MgZnO2 (P3m1) by DFT-r2SCAN → cell volume 141.7 Å³, number of formula units Z 3, volume per atom 11.81 Å³
Cr6Co16Ge7 (Fm-3m) by DFT-PBE → cell volume 1442 Å³, number of formula units Z 4
Cr3Mn4C3 (P63mc) by DFT-PBE → cell volume 182.0 Å³, number of formula units Z 2
scandium silver carbide Sc2AgC (#166) by DFT-r2SCAN → cell volume (hexagonal axes) 205.3 Å³, number of atoms in the cell 12